Computed values

Crystal & Space group & Functional & ε$_∞$ (r2SCAN) \\
\hline
CASN & Cc & r²SCAN & 4.40 \\